Calculated properties

GGA-PBEsol run on Zr2Ge (P-62m) finished: volume of the unit cell = 177.8 Å³, number of formula units Z = 3, volume per atom = 19.75 Å³
r2SCAN+rVV10 run on Ag2HgSnTe2S2 (C2) finished: unit cell volume (Z = 2) = 451.0 Å³, volume per atom = 28.19 Å³
GGA-PBE run on indium antimonide-I finished: cell volume V = 289.9 Å³, number of atoms in the cell = 8
r2SCAN+U run on Ni₅GeO₈ (C2/m) finished: unit cell volume = 280.3 Å³, number of atoms in the cell = 28
HSE06+D3 run on chalcopyrite cadmium silicon arsenide (I-42d) finished: unit cell volume = 368.0 Å³, number of atoms in the cell = 16, volume per atom = 23.00 Å³
r²SCAN run on BaSrAl₈ (P4/mmm) finished: unit-cell volume (10 atoms) = 229.1 Å³
SevenNet-0 (machine-learned potential) run on face-centered cubic gold finished: cell volume V (4 atoms) = 72.58 Å³, volume per atom = 18.14 Å³
GGA-PBE run on VMo₂C₃ (P6₃/mmc) finished: cell volume V (12 atoms) = 120.8 Å³
PET-OMAD-S+D3(BJ) (machine-learned potential) run on Ga₄Se₃S (P3m1) finished: cell volume = 177.3 Å³, number of formula units Z = 1
GGA-PBE run on Sm₂Ti₂O₅S₂ (I4/mmm) finished: unit cell volume = 341.9 Å³, number of atoms in the cell = 22
r²SCAN run on Ba₃AlP₃ (Cmce) finished: volume of the conventional unit cell = 1719 Å³, number of atoms in the cell = 56
MACE-MPA-0 (machine-learned potential) run on BaMgZn₅P₂ (P4/mmm) finished: cell volume = 173.6 Å³, number of atoms in the cell = 9, volume per atom = 19.29 Å³